{"compound": "YSiBO5", "space_group": "P3_1, no. 144", "method": "r2SCAN", "remark": "signs depend on the cell's orientation", "Pockels tensor component r22 [pm/V]": 0.39, "Pockels tensor component r11 [pm/V]": -0.38, "Pockels tensor component r51 [pm/V]": 0.34, "Pockels tensor component r41 [pm/V]": -0.20, "Pockels tensor component r33 [pm/V]": -0.17, "Pockels tensor component r13 [pm/V]": -0.10}
{"compound": "HgAsP", "space_group": "R3m, no. 160", "method": "r2SCAN and r2SCAN+rVV10", "remark": "signs depend on the cell's orientation", "Pockels tensor component r33 [pm/V]": 2.53, "Pockels tensor component r22 [pm/V]": 1.73, "Pockels tensor component r51 [pm/V]": -1.16, "Pockels tensor component r13 [pm/V]": -1.07}
{"compound": "Y4O4S3", "space_group": "Amm2, no. 38", "method": "r2SCAN", "remark": "signs depend on the cell's orientation", "Pockels tensor component r13 [pm/V]": 2.79, "Pockels tensor component r51 [pm/V]": 1.14, "Pockels tensor component r33 [pm/V]": 0.92, "Pockels tensor component r42 [pm/V]": 0.16, "Pockels tensor component r23 [pm/V]": -0.10}
{"compound": "SrTeSe2", "space_group": "Pmn21", "method": "r2SCAN and r2SCAN+rVV10", "remark": "signs depend on the cell's orientation", "Pockels tensor component r33 [pm/V]": -35.3, "Pockels tensor component r13 [pm/V]": -29.9, "Pockels tensor component r51 [pm/V]": -21.6, "Pockels tensor component r23 [pm/V]": 9.03, "Pockels tensor component r42 [pm/V]": -1.64}
{"compound": "HfAuIn", "space_group": "F-43m, no. 216", "method": "r2SCAN", "remark": "signs depend on the cell's orientation", "Pockels tensor component r41 [pm/V]": 1.97}
{"compound": "ZnGa2Te3Se", "space_group": "P1, no. 1", "method": "r2SCAN and r2SCAN+rVV10", "remark": "signs depend on the cell's orientation", "Pockels tensor component r41 [pm/V]": 4.61, "Pockels tensor component r63 [pm/V]": 4.59, "Pockels tensor component r52 [pm/V]": 4.54, "Pockels tensor component r23 [pm/V]": 1.19, "Pockels tensor component r42 [pm/V]": 0.85, "Pockels tensor component r51 [pm/V]": -0.83}
{"compound": "MoP2O8", "space_group": "P2_12_12, no. 18", "method": "r2SCAN and r2SCAN+rVV10", "remark": "signs depend on the cell's orientation", "Pockels tensor component r52 [pm/V]": -1.57, "Pockels tensor component r41 [pm/V]": -1.41, "Pockels tensor component r63 [pm/V]": -0.42}
{"compound": "KTbP4O12", "space_group": "P2_1, no. 4", "method": "r2SCAN", "remark": "signs depend on the cell's orientation", "Pockels tensor component r43 [pm/V]": -0.73, "Pockels tensor component r32 [pm/V]": -0.59, "Pockels tensor component r22 [pm/V]": -0.37, "Pockels tensor component r41 [pm/V]": 0.16, "Pockels tensor component r12 [pm/V]": -0.15, "Pockels tensor component r52 [pm/V]": 0.09}
{"compound": "α-platinum dioxide", "space_group": "P6_3mc, no. 186", "method": "r2SCAN and r2SCAN+rVV10", "remark": "signs depend on the cell's orientation", "Pockels tensor component r33 [pm/V]": 0.90, "Pockels tensor component r51 [pm/V]": 0.62, "Pockels tensor component r13 [pm/V]": 0.22}
{"compound": "SrCaZnAs2", "space_group": "Cmc2_1, no. 36", "method": "r2SCAN and r2SCAN+rVV10", "remark": "signs depend on the cell's orientation", "Pockels tensor component r23 [pm/V]": -0.64, "Pockels tensor component r13 [pm/V]": -0.56, "Pockels tensor component r33 [pm/V]": 0.40, "Pockels tensor component r42 [pm/V]": -0.12, "Pockels tensor component r51 [pm/V]": -0.04}
{"compound": "SrAlON", "space_group": "Pca2_1, no. 29", "method": "r2SCAN", "remark": "signs depend on the cell's orientation", "Pockels tensor component r33 [pm/V]": -1.55, "Pockels tensor component r42 [pm/V]": 1.20, "Pockels tensor component r23 [pm/V]": 0.77, "Pockels tensor component r51 [pm/V]": -0.55, "Pockels tensor component r13 [pm/V]": -0.24}
{"compound": "InAl2N3", "space_group": "Cc, no. 9", "method": "r2SCAN", "remark": "signs depend on the cell's orientation", "Pockels tensor component r42 [pm/V]": 0.23, "Pockels tensor component r51 [pm/V]": 0.22, "Pockels tensor component r31 [pm/V]": -0.07, "Pockels tensor component r53 [pm/V]": -0.02}